[MACE-MPA-0+D3(BJ) (machine-learned potential)] CsS2Y (space group R-3m): unit cell volume (hexagonal axes, 12 atoms) = 340.7 Å³
[LDA] Co2GaRe (space group Fm-3m) (remark: doubtful): unit cell volume = 189.6 Å³, number of atoms in the cell = 16, volume per atom = 11.85 Å³
[r²SCAN] Co2Ni3Th (space group P6/mmm): unit cell volume = 82.44 Å³, number of formula units Z = 1, volume per atom = 13.74 Å³
[PET-OMAD-S (machine-learned potential)] CaMgGe3 (space group Pmn21): unit cell volume = 241.6 Å³, number of atoms in the cell = 10